DFT results

We ran Stillinger-Weber (force field) on monoclinic Hg2ZnTeSSe in P21 and found that its min. optical phonon freq. at Γ (imag. as negative) is 47.39 cm-1.
We ran GGA-PBEsol on zinc-blende ZnSe (+2.25% strain along [110], no Poisson relaxation) and found that its min. optical phonon freq. at Γ (imag. as negative) is 198.2 cm-1.
When rhombohedral ordered Ba0.8Ca0.2Te in R-3m is calculated with GGA-PBEsol, the min. optical phonon freq. at Γ (imag. as negative) is 35.97 cm-1, the mean clamped-ion dielectric constant is 6.451 and the mean long-wavelength refractive index is 2.540.
We ran GGA-PBEsol on hexagonal intermetallic Mn5Fe in P-62m and found that its min. optical phonon freq. at Γ (imag. as negative) is 132.5 cm-1.
When rhombohedral lanthanum scandium oxide (LaScO2) in R-3m is calculated with r2SCAN meta-GGA, the min. optical phonon freq. at Γ (imag. as negative) is 136.2 cm-1.
When GaO in Immm (at 8 GPa) is calculated with r2SCAN meta-GGA, the min. optical phonon freq. at Γ (imag. as negative) is 177.2 cm-1, the orientation-averaged phonon thermal conductivity at 300 K is 23.89 W/(m K) and the κ_l,avg (300 K, no isotope scattering) is 24.14 W/(m K).
When orthorhombic Be2PN3 in Cmc21 (under 2.5 GPa) is calculated with GGA-PBEsol, the min. optical phonon freq. at Γ (imag. as negative) is 315.6 cm-1, the mean clamped-ion dielectric constant is 4.670 and the mean long-wavelength refractive index is 2.161.
We ran GGA-PBEsol on M-YTaO4 in C2/c (at 1.5 GPa) and found that its min. optical phonon freq. at Γ (imag. as negative) is 117.1 cm-1.
When monoclinic Na4H2O2BrCl in Pm is calculated with GGA-PBEsol, the min. optical phonon freq. at Γ (imag. as negative) is 63.05 cm-1, the mean clamped-ion dielectric constant is 2.641 and the mean long-wavelength refractive index is 1.625.
When rhombohedral ordered Ga0.25Al0.75N in R3m is calculated with r2SCAN meta-GGA, the min. optical phonon freq. at Γ (imag. as negative) is 131.5 cm-1, the orientation-averaged phonon thermal conductivity at 300 K is 132.7 W/(m K), the phonon thermal conductivity perpendicular to the c-axis at 300 K is 168.6 W/(m K) and the κ_l,avg (300 K, no isotope scattering) is 138.7 W/(m K).
When orthorhombic potassium gold sulfide (KAuS) in Cmcm is calculated with PET-OMAD-S (machine-learned potential), the min. optical phonon freq. at Γ (imag. as negative) is 37.94 cm-1.
When monoclinic As2Se3 in C2/m (-3% axial strain in the [100] direction) is calculated with PET-OMat-S+D3(BJ) (machine-learned potential), the min. optical phonon freq. at Γ (imag. as negative) is 58.70 cm-1.